Calculated properties

[HSE06] Fe5Co (P2/m): cell volume V (6 atoms) = 73.34 Å³
[PBEsol] Ta3W3N4 (P4mm): unit cell volume = 114.7 Å³, number of atoms in the cell = 10
[r²SCAN] La2Mg3Ge3 (P63/mmc): unit cell volume (16 atoms) = 404.5 Å³, volume per atom = 25.28 Å³
[MACE-MPA-0 (machine-learned potential)] Fe3Co3Si2 (R3m): unit-cell volume (hexagonal axes, Z = 3) = 265.8 Å³
[LDA] Rb (Im-3m): unit cell volume = 155.6 Å³, number of atoms in the cell = 2
[r²SCAN] La2Pd6B (R-3m): cell volume (hexagonal axes) = 471.9 Å³, number of formula units Z = 3, volume per atom = 17.48 Å³
[r2SCAN+U+rVV10] Ag2CdMnBr6 (R3): unit cell volume (hexagonal axes) = 794.7 Å³, number of atoms in the cell = 30
[r2SCAN+rVV10] YMoSbO7 (P-1): cell volume (Z = 2) = 290.8 Å³
[MACE-MPA-0 (machine-learned potential)] Ru7Ir3 (P3m1): volume of the conventional unit cell (10 atoms) = 140.1 Å³, volume per atom = 14.01 Å³
[PET-OMat-S (machine-learned potential)] LuScMn4O8 (C2/m) (remark: not the ground state): unit cell volume (Z = 2) = 352.7 Å³, volume per atom = 12.60 Å³
[r2SCAN+rVV10] C26H40FeN2O2 (P-1): unit cell volume = 551.0 Å³, number of formula units Z = 1
[HSE06] VSn (I4/mmm): unit cell volume = 149.5 Å³, number of atoms in the cell = 8